Formula	Symmetry	System	Theory	Remark	Result
Nb₂PtTe₇	C2/m	-	r2SCAN+D4	-	density 7.59 g/cm³; energy above competing phases 10 meV/atom; states at Fermi level 0.19 per eV per atom
Sr₃InO	P6₃/mmc	-	r2SCAN+rVV10	-	density 4.56 g/cm³
Ti2GeWN6	P21/c	-	r²SCAN	-	density 6.32 g/cm³; cohesive energy 5.82 eV/atom
CrRu3Zn2	P4/mmm	-	GGA-PBEsol	-	density 10.37 g/cm³; mean distance to the nearest neighbour 2.539 Å; lattice constant a 2.920 Å; lattice constant c 9.121 Å; mean distance from Ru to its 8 nearest neighbours 2.565 Å
a-Ge–Si–Se (8 at.% Ge, 37 at.% Si and 55 at.% Se)	-	-	r2SCAN+rVV10	a learned potential made the glass	density 3.518 g/cm³; Young's modulus 25.115 GPa; mean coordination 2.873; mean bond length 2.339 Å; formation energy -0.267 eV/atom
Ca₂CdSe₃	Cc	-	r2SCAN+rVV10	-	density 3.65 g/cm³; energy above competing phases 252 meV/atom; cohesive energy 3.86 eV/atom
HgNiSe₂	P1̄	no spin	r2SCAN+rVV10	-	density 8.61 g/cm³; cohesive energy 3.01 eV/atom; states at Fermi level 0.315 per eV per atom
AcMg₂Si₂	P4/mmm	-	GGA-PBEsol	-	density 4.94 g/cm³; energy above competing phases -19 meV/atom; states at Fermi level 0.31 per eV per atom